Task: estimate the GGA-PBEsol result for monoclinic LuRb<sub>3</sub>F<sub>6</sub> in C2/m.
Answer: conventional cell volume 407.9 Å³ and number of formula units Z 2

Task: estimate the PBE+U result for KAg3Mn4F12 in Amm2.
Answer: unit-cell volume (40 atoms) 577.6 Å³

Task: estimate the GGA-PBEsol result for Sc4Ga7Si in Cm.
Answer: unit cell volume (24 atoms) 422.0 Å³

Task: estimate the r²SCAN result for monoclinic Sc<sub>5</sub>N<sub>4</sub> in C2/m.
Answer: cell volume (18 atoms) 230.8 Å³

Q: What does r²SCAN give for trigonal NbHfN in P3m1?
A: The cell volume is 43.41 Å³ and the number of formula units Z is 1.

Q: What does r²SCAN give for hexagonal ScCu<sub>3</sub>O<sub>6</sub> in P6<sub>3</sub>mc?
A: The conventional cell volume (20 atoms) is 215.2 Å³ and the volume per atom is 10.76 Å³.

Task: estimate the r²SCAN result for tetragonal ZnSc<sub>2</sub>YO in P4/mmm.
Answer: volume of the unit cell (Z = 1) 89.75 Å³

Q: What does r²SCAN give for AlB2-type hafnium diboride?
A: The unit cell volume is 29.64 Å³ and the number of atoms in the cell is 3.